| Crystal | Symmetry | System | Method | Result |
|---|---|---|---|---|
| LaIr2GeSi | I4mm | - | r²SCAN | shear modulus 98.5 GPa; Young's modulus 242 GPa; Poisson ratio 0.23; density 11.4 g/cm³; hydrostatic bulk modulus 145 GPa; universal anisotropy index 0.31 |
| Ag2MgSnTe4 | I-4, tetragonal | - | HSE06 | calculated band gap 1.09 eV |
| Sc2Ni2Ge | Immm, orthorhombic | - | r²SCAN | elastic constant (C44) 23.2 GPa; elastic constant (C55) 26.9 GPa; elastic constant (C66) 80.9 GPa |
| Tl2MgCl2I2 | I4/mmm, tetragonal | at 1.5 GPa | DD-r2SCANH | calculated smallest direct gap 4.513 eV |
| W(100) [Im-3m] with a tetragonal Zr2Si(001) overlayer, fit 4 | - | - | r2SCAN+rVV10 | work of separation 5.53 J/m²; shortest distance across 2.55 Å; contact potential 0.344 eV |
| W3PdB3 | Cmcm, orthorhombic | - | r²SCAN | states at Fermi level with spin-orbit coupling 0.29 per eV per atom |
| YAg2SnS4 | P2/m | - | r²SCAN | mean Bader basin volume (Ag) 18.6 Å³; mean Bader basin volume (Y) 14.3 Å³; mean Bader basin volume (Sn) 18.1 Å³; mean Bader basin volume (S) 24.6 Å³ |
| FePt3 | I4/mmm, tetragonal | - | r²SCAN | nearest neighbours (Fe–Pt) 2.75 Å; nearest neighbours (Pt–Pt) 2.75 Å |